Simulation summary

Q: What does DFT (r2SCAN) give for V$_{2}$Fe$_{3}$Al [No. 65]?
A: The quadrupole coupling size (Al) is 5.48 MHz and the highest NQR line (Al) is 1.55 MHz.

Task: estimate the AM05 result for LiMnBr$_{4}$ [No. 82].
Answer: mean electron mass 1.81 m_e

Q: What does SevenNet-0 (machine-learned potential) give for HfCuSi [P63/mmc]?
A: The energy of formation is -0.57 eV/atom.

Q: What does DFT (r2SCAN) give for Li$_{4}$CaB$_{10}$O$_{16}$(OH)$_{4}$ [No. 30]?
A: The mean Bader charge (Li) is 0.91 e, the mean Bader charge (Ca) is 1.68 e, the mean Bader charge (H) is 0.58 e, the mean Bader charge (B) is 2.43 e and the mean Bader charge (O) is -1.60 e.

Q: What does r²SCAN shifted to the HSE06 gap + SOC give for LiZn$_{2}$InTe$_{4}$ [No. 121]?
A: The calculated onset above band gap is 0.05 eV, the onset of direct absorption at 10 per μm is 2.77 eV, the direct absorption at 589 nm is 1.7 per μm and the efficiency of an ideal solar cell 0.5 μm thick by direct absorption is 21.0 %.

Q: What does DFT (r2SCAN) give for CePt$_{2}$Zn [No. 194]?
A: The sizes of spin moments (with spin-orbit coupling, Ce) is 0.61 μB.

Q: What does DFT (r2SCAN) give for Ba3Ca2Au3 [Cmcm]?
A: The field gradient Vzz (Ca) is 1.10 ×10²¹ V/m², the field gradient's asymmetry (Ca) is 0.27, the quadrupole coupling size (Ca) is 1.08 MHz and the highest NQR line (Ca) is 0.231 MHz.

Task: estimate the evGW0@r²SCAN result for TeAsBr [No. 156] (on the lattice of TeAsI).
Answer: calculated band gap 1.83 eV

Task: estimate the rSCAN result for ordered TiCl$_{1.5}$Br$_{1.5}$ [No. 38] (remark: doubtful: it includes the strain energy of another functional's geometry).
Answer: energy of formation -1.72 eV/atom

Q: What does DFT-PBEsol give for BaZnSbH [No. 156]?
A: The hole mass (harmonic mean over directions) is 0.190 m_e, the shear modulus (Hill average) is 33.65 GPa, the Young's modulus (Hill average) is 81.44 GPa, the elastic constant C11 is 113.2 GPa and the elastic constant C12 is 27.59 GPa.

Q: What does r²SCAN with HSE06's shift give for amorphous Ge$_{31}$S$_{40}$Sb$_{29}$ (remark: a learned potential made the glass)?
A: The refractive index at 1550 nm is 3.840.

Q: What does r²SCAN + SOC give for holes in ZnSO4 [Pnma]?
A: The Seebeck coefficient at 600 K (doping 1e+18 per cm³) is 774 μV/K, the Seebeck coefficient at 600 K (doping 1e+19 per cm³) is 576 μV/K, the Seebeck coefficient at 600 K (doping 1e+20 per cm³) is 377 μV/K and the Seebeck coefficient at 600 K (doping 1e+21 per cm³) is 182 μV/K.

Q: What does hybrid DFT (HSE06) give for the (0 0 1) face of Ta$_{3}$W$_{2}$Mo$_{2}$ [No. 2] (11.9 Å film)?
A: The calculated band gap is 0.00 eV.

Q: What does r²SCAN+rVV10 give for C$_{14}$H$_{21}$NO$_{4}$ [No. 2]?
A: The mean Bader basin volume (C) is 9.2 Å³, the mean Bader basin volume (H) is 6.4 Å³, the mean Bader basin volume (O) is 13.9 Å³ and the mean Bader basin volume (N) is 9.2 Å³.

Task: estimate the r²SCAN+rVV10 result for amorphous La$_{0.5}$Nb$_{0.37}$Ba$_{0.13}$O$_{1.805}$ (remark: a learned potential made the glass; this method failed its lab check; its conductivities tend to be low).
Answer: Allen-Feldman thermal conductivity at 300 K 0.645 W/(m K) and thermal diffusivity at 300 K 0.310 mm²/s

Q: What does r²SCAN+U+rVV10 give for KCrSn$_{2}$Cl$_{8}$ [No. 2]?
A: The electron density of states mass is 4.8 m_e, the effective density of conduction states at 300 K is 2.6e+20 per cm³, the distance to the next conduction band of its spin is 0.09 eV, the distance to the conduction bottom of the other spin is 1.09 eV, the hole mass is 3.3 m_e and the hole density of states mass is 5.0 m_e.